r²SCAN run on AgScP2O7 [P21/c, monoclinic] (remark: without LO-TO splitting) finished: ω_max(Γ) = 1245 cm-1
r²SCAN run on Tm2Ni2In [Cmmm] finished: volume per atom = 19.3 Å³/atom
r²SCAN run on MnPd2Au [P4/mmm, tetragonal] finished: avg. Bader charge (Mn) = 1.02 e, avg. Bader charge (Pd) = -0.27 e, avg. Bader charge (Au) = -0.47 e
r²SCAN run on CaBiGaB2O7 [Cmm2, orthorhombic] finished: root-mean-square displacement of Ca along one axis at 0 K = 0.047 Å, root-mean-square displacement of Bi along one axis at 0 K = 0.032 Å, root-mean-square displacement of Ga along one axis at 0 K = 0.035 Å, root-mean-square displacement of B along one axis at 0 K = 0.051 Å, root-mean-square displacement of O along one axis at 0 K = 0.055 Å
r²SCAN + SOC run on Ag3SbSe4 [I-42m, tetragonal] (remark: The undoped crystal's own electrons and holes change the coefficient by 10 μV/K or more up to 10¹⁹ per cm³ at 300 K, up to 10²⁰ at 600 K and up to 10²⁰ at 900 K, and the second set's often at heavier doping and lower temperature too. Those values, of which some even have their sign reversed, hang on the gap, and on giving electrons and holes the same relaxation time. r2SCAN can close a real gap. HSE06 gives these bands a gap of 0.45 eV) finished: intrinsic Seebeck coefficient along the a axis at 300 K = -65 μV K⁻¹, intrinsic Seebeck coefficient along the a axis at 600 K = -51 μV K⁻¹, intrinsic Seebeck coefficient along the a axis at 900 K = -48 μV K⁻¹, thermopower S (undoped, c direction, 300 K) = -59 μV K⁻¹, thermopower S (undoped, c direction, 600 K) = -41 μV K⁻¹, thermopower S (undoped, c direction, 900 K) = -9 μV K⁻¹
r²SCAN run on Na2Lu4Si8PN17 [Cm, monoclinic] finished: shear modulus μ = 102 GPa, elastic modulus = 258 GPa
LDA run on AgCdAlTe3 [Cm] (remark: doubtful) finished: directional harmonic mean hole mass ⟨1/mh*⟩⁻¹ = 0.634 m_0
r²SCAN run on YMg5Pt6 [P2/m, monoclinic] finished: avg. Bader charge (Y) = 1.71 e, avg. Bader charge (Mg) = 1.62 e, avg. Bader charge (Pt) = -1.63 e
HSE run on fergusonite YNbO4, In incorporated on the Y sublattice (In_Y), 1 in 4 (remark: doubtful: it includes the strain energy of another functional's geometry) finished: ΔE_sub = 6.50 eV
r²SCAN+rVV10 run on SrSnS2 [P4/mmm, tetragonal] finished: bulk modulus = 57.7 GPa
r²SCAN run on K2TaNbO6 [P4mm, tetragonal] finished: E_form = -2.85 eV/atom
GGA-PBEsol run on HfMnPdRh [F-43m, cubic] finished: magnetic moment per atom = 1.05 Bohr magnetons per atom